Computed values

ZrSeS [P3m1, trigonal]
functional: HSE06 with spin–orbit coupling
600 K conductivity-to-relaxation-time ratio (undoped): 0.00010 ×10¹⁸ per Ω m s
900 K conductivity-to-relaxation-time ratio (undoped): 0.0094 ×10¹⁸ per Ω m s

AgCuCdGeSe4 [I-4, tetragonal]
functional: r²SCAN with spin–orbit coupling
remark: The undoped crystal's own electrons and holes change the coefficient by 10 μV/K or more up to 10¹⁸ per cm³ at 300 K, up to 10¹⁹ at 600 K and up to 10²⁰ at 900 K, and the second set's often at heavier doping and lower temperature too. Those values, of which some even have their sign reversed, hang on the gap, and on giving electrons and holes the same relaxation time. r2SCAN usually makes a gap too narrow. HSE06 gives these bands a gap of 0.76 eV
intrinsic a-axis conductivity per unit relaxation time (σa/τ) at T = 300 K: 0.11 ×10¹⁸ per Ω m s
intrinsic a-axis conductivity per unit relaxation time (σa/τ) at T = 600 K: 0.75 ×10¹⁸ per Ω m s
intrinsic a-axis conductivity per unit relaxation time (σa/τ) at T = 900 K: 1.9 ×10¹⁸ per Ω m s
intrinsic σ/τ along c at 300 K: 0.094 ×10¹⁸ per Ω m s
intrinsic σ/τ along c at 600 K: 0.71 ×10¹⁸ per Ω m s
intrinsic σ/τ along c at 900 K: 1.8 ×10¹⁸ per Ω m s

AgHgSbSe2 [P21/m, monoclinic]
functional: HSE06 with spin–orbit coupling
relaxation-time-normalized electrical conductivity of the undoped crystal along its most conductive axis at 300 K: 0.0049 ×10¹⁸ per Ω m s
relaxation-time-normalized electrical conductivity of the undoped crystal along its most conductive axis at 600 K: 0.50 ×10¹⁸ per Ω m s
relaxation-time-normalized electrical conductivity of the undoped crystal along its most conductive axis at 900 K: 2.9 ×10¹⁸ per Ω m s
second-largest eigenvalue of the σ/τ tensor at zero doping and 300 K: 0.0048 ×10¹⁸ per Ω m s
second-largest eigenvalue of the σ/τ tensor at zero doping and 600 K: 0.38 ×10¹⁸ per Ω m s
second-largest eigenvalue of the σ/τ tensor at zero doping and 900 K: 1.9 ×10¹⁸ per Ω m s

Cd4ZnO5 [I4]
functional: HSE06 with spin–orbit coupling
600 K conductivity-to-relaxation-time ratio (undoped): 0.00049 ×10¹⁸ per Ω m s
900 K conductivity-to-relaxation-time ratio (undoped): 0.027 ×10¹⁸ per Ω m s